Computed values

| Crystal | Space group | Theory | Result |
|---|---|---|---|
| tetragonal Ba₂Sr₂Bi₂O | No. 139 | r²SCAN+rVV10 shifted to the HSE06 gap | ordinary refractive index at 589 nm 3.39; refractive index along the c axis at 589 nm 3.45 |
| orthorhombic Ba₃TeSe₂ | No. 71 | r²SCAN+rVV10 shifted to the HSE06 gap | index of refraction for a-polarized light (589 nm) 2.41; refractive index for 589 nm light polarised parallel to the b-axis 2.40; refractive index along the c axis at 589 nm 2.41 |
| C13H18N2O7 | P1 | r²SCAN+rVV10 shifted to the HSE06 gap | 589 nm refractive index along an indicatrix axis inclined at 41° to a 1.51; index of refraction at 14° to the b-axis for a wavelength of 589 nm 1.67; 589 nm refractive index along an indicatrix axis inclined at 49° to a 1.79 |
| tetragonal K₂HfI₂Br₄ | No. 139 | r²SCAN+rVV10 shifted to the HSE06 gap | ordinary refractive index at 589 nm 2.01; refractive index along the c axis at 589 nm 2.06 |
| monoclinic Zn₃MnF₈ | No. 8 | r²SCAN+U shifted to the HSE06 gap | refractive index for 589 nm light polarised parallel to the b-axis 1.46; 589 nm refractive index along an indicatrix axis inclined at 24° to a 1.46; index of refraction at 589 nm for light polarized 39° from the c-axis 1.47 |
| double perovskite Sr₂MnUO₆ | - | r²SCAN+U shifted to the HSE06 gap | index of refraction at 589 nm for light polarized 4° from the c-axis 2.16; refractive index for 589 nm light polarised parallel to the b-axis 2.17; index of refraction at 589 nm approximately perpendicular to the bc-plane 2.18 |
| triclinic C₁₆H₁₂FNO₅S | No. 2 | r²SCAN+rVV10 shifted to the HSE06 gap | index of refraction at 53° to the b-axis for a wavelength of 589 nm 1.65; index of refraction at 38° to the b-axis for a wavelength of 589 nm 1.79; 589 nm refractive index along an indicatrix axis inclined at 33° to a 1.87 |
| trigonal Rb₂TeO₃ | No. 147 | r²SCAN shifted to the HSE06 gap | ordinary refractive index at 589 nm 1.77; refractive index along the c axis at 589 nm 1.67 |
| rhombohedral InAl₃(BO₃)₄ | No. 155 | r²SCAN shifted to the HSE06 gap | ordinary refractive index at 589 nm 1.78; refractive index along the c axis at 589 nm 1.70 |
| triclinic BiB₄O₆(OH)₃ | No. 2 | r²SCAN+rVV10 shifted to the HSE06 gap | 589 nm refractive index along an indicatrix axis inclined at 41° to a 1.69; index of refraction at 589 nm for light polarized 21° from the c-axis 1.73; index of refraction at 47° to the b-axis for a wavelength of 589 nm 1.80 |
| trigonal Rb₃Na(TeO₃)₂ | No. 164 | r²SCAN shifted to the HSE06 gap | ordinary refractive index at 589 nm 1.80; refractive index along the c axis at 589 nm 1.70 |
| CsKAuSb | P21/m | r²SCAN+rVV10 shifted to the HSE06 gap | 589 nm refractive index along an indicatrix axis inclined at 17° to a 2.71; index of refraction at 589 nm for light polarized 38° from the c-axis 3.63; refractive index for 589 nm light polarised parallel to the b-axis 3.77 |